With DFT (PBEsol), we obtain for Tl4HClBr2 (P2/m) a bulk modulus of 20 GPa. With r2SCAN meta-GGA, we obtain for Ni3Ag3Ga2 (Pmmm) (on the lattice of Ni3Cu3Ga2) a bulk modulus of 340 GPa. Calculations on BaCu2GeS3Se (P1) with DFT (PBEsol) yield a bulk modulus of 47 GPa. With r2SCAN meta-GGA, we obtain for SrB5O7F3 (Cmc2_1) a bulk modulus of 39 GPa. Calculations on TmPtCuSi2 (P4/nmm) with r2SCAN meta-GGA yield a bulk modulus of 147 GPa. Calculations on Ba8Al10O5(BO3)12 (P-1) with r2SCAN meta-GGA yield a bulk modulus of 74 GPa. With r2SCAN meta-GGA, we obtain for Ba3Mg3In8 (Immm) a bulk modulus of 38 GPa. With r2SCAN meta-GGA, we obtain for NiRhBi2 (P-3m1) a bulk modulus of 112 GPa. Calculations on Na2Ni7O14 (P-1) with r²SCAN+U yield a bulk modulus of 68 GPa. Calculations on Th2Te5 (C2/m) with r²SCAN+D4 yield a bulk modulus of 35 GPa. Calculations on Ba5(BO3)3F (Pnma) with r2SCAN meta-GGA yield a bulk modulus of 57 GPa. Calculations on LiPrGe (P-62m) with r2SCAN meta-GGA yield a bulk modulus of 57 GPa. Calculations on TiVAl6 (P4/mmm) with r2SCAN meta-GGA yield a bulk modulus of 123 GPa. With PET-OMat-S (machine-learned potential), we obtain for Ni2PdSn (P4/mmm) a bulk modulus of 158 GPa. Calculations on CaSnF4 (P4/mmm) with r2SCAN meta-GGA yield a bulk modulus of 83 GPa. Calculations on Fe2Ti2O7 (C2/m) with r²SCAN+U yield a bulk modulus of 155 GPa. Calculations on Sr2AuGa (P2_1/m) with r2SCAN meta-GGA yield a bulk modulus of 36 GPa. Calculations on AgRhTe4 (P2_1/c) with r2SCAN meta-GGA yield a bulk modulus of 67 GPa. With r2SCAN meta-GGA, we obtain for PdAu (Pmma) a bulk modulus of 167 GPa. With r2SCAN meta-GGA, we obtain for Sc2VRh5B2 (P4/mbm) a bulk modulus of 212 GPa. With PBEsol+D3(BJ), we obtain for Ca2PbBr6 (P-31m) a bulk modulus of 23 GPa. With DFT (PBEsol), we obtain for LuVAsO (Pmma) a bulk modulus of 102 GPa. With r2SCAN meta-GGA, we obtain for Y3Au2Si4 (C2/m) a bulk modulus of 107 GPa. With r²SCAN+rVV10, we obtain for Ba2HfSeS3 (Immm) a bulk modulus of 61 GPa.